AgC4NH3I (P-1) by r2SCAN+rVV10 => electron mass within layers 4.7 m_e, electron density of states mass 5.3 m_e, effective density of conduction states at 300 K 3e+20 per cm³, distance to the next conduction band 1.37 eV, hole mass 1.9 m_e, hole mass within layers 1.6 m_e
LiTlHPO<sub>3</sub> (#5) by r2SCAN+rVV10 => electron mass within layers 1.6 m_e, electron density of states mass 4.6 m_e, effective density of conduction states at 300 K 2.5e+20 per cm³, distance to the next conduction band 0.32 eV, hole mass 2.5 m_e, hole mass within layers 1.9 m_e
Zn<sub>4</sub>(P<sub>2</sub>Se<sub>6</sub>)<sub>3</sub> (#12) by r2SCAN+rVV10 => electron mass within layers 1.4 m_e, electron density of states mass 1.8 m_e, effective density of conduction states at 300 K 6.2e+19 per cm³, distance to the next conduction band 0.20 eV, hole mass 1.2 m_e, hole mass within layers 0.92 m_e
CaHAsO<sub>4</sub>·H<sub>2</sub>O (#60) by r2SCAN+rVV10 => electron mass within layers 0.52 m_e, electron density of states mass 0.51 m_e, effective density of conduction states at 300 K 9.2e+18 per cm³, distance to the next conduction band 0.49 eV, hole mass 16 m_e, hole mass within layers 13 m_e